Calculated properties

Li₂TlGaTe₄ (#82); DFT-PBEsol; compression modulus: 26 GPa
Cr₃GeC (#63); DFT (r2SCAN); compression modulus: 140 GPa
C₆H₈CaN₂O₈S₂ (#2); r2SCAN+rVV10; compression modulus: 29 GPa
Mg3HgSe2Te2 (Amm2); DFT-PBEsol; compression modulus: 42 GPa
BaMg₁₀Ag₂ (#69); DFT (r2SCAN); compression modulus: 39 GPa
La₈As₃PSe₄ (#166); r2SCAN+rVV10; compression modulus: 74 GPa
SiP₂O₆F₂ (#147); SevenNet-0+D3(BJ) (machine-learned potential); compression modulus: 25 GPa
C₁₈H₂₀Au₂N₈ (#2); r2SCAN+rVV10; compression modulus: 16 GPa
TaNi₂Pd (#139); DFT (r2SCAN); compression modulus: 236 GPa
NiPtHfO₆ (#102); r2SCAN+U; compression modulus: 170 GPa
LiZnAsO4 (I-4); DFT-PBEsol; compression modulus: 58 GPa
BaTaO₃ (#221); DFT (r2SCAN); compression modulus: 196 GPa
L12 Mg₃Sn; DFT (r2SCAN); compression modulus: 48 GPa
Ca₃LaB₂₄ (#65); DFT (r2SCAN); compression modulus: 162 GPa
HgZn5Se2Te4 (P3m1); Stillinger-Weber (force field); compression modulus: 59 GPa
Nb₂Co₂InSb (#122); DFT (r2SCAN); compression modulus: 167 GPa
ThCo2Si2 (I4/mmm); DFT-PBEsol; compression modulus: 166 GPa
breathing pyrochlore CuInCr₄S₈; DFT (r2SCAN); compression modulus: 92 GPa
Ti₅Au₂C₃ (#166); DFT (r2SCAN); compression modulus: 182 GPa
TaNi₃Pt₄ (#139); DFT (r2SCAN); compression modulus: 238 GPa
cubic perovskite BaNbO₃ (#221), at a pressure of 5 GPa; DFT-PBEsol; compression modulus: 210 GPa
TiV₆W (#38); DFT (r2SCAN); compression modulus: 157 GPa
CaC₁₂ (#191); r2SCAN+rVV10; compression modulus: 153 GPa
AlSiTe₃ (#162); r2SCAN+rVV10; compression modulus: 30 GPa
BaLi2Pd (Cmcm); PET-OMat-S (machine-learned potential); compression modulus: 24 GPa
ScPt₄In₃ (#139); DFT (r2SCAN); compression modulus: 158 GPa
SrMgSbF (#166); r2SCAN+rVV10; compression modulus: 46 GPa
La₃AgAl (#12); DFT (r2SCAN); compression modulus: 38 GPa
AgInSe₂ (#156); r2SCAN+rVV10; compression modulus: 64 GPa; vs lab value: AgInSe2 (chalcopyrite, I-42d): bulk modulus = 42 GPa
MgCoAl4 (Pmma); DFT (r2SCAN); compression modulus: 94 GPa
YGaSnSi (P4/mmm); SevenNet-l3i5 (machine-learned potential); compression modulus: 56 GPa
SmRu4B4 (I41/acd); DFT (r2SCAN); compression modulus: 254 GPa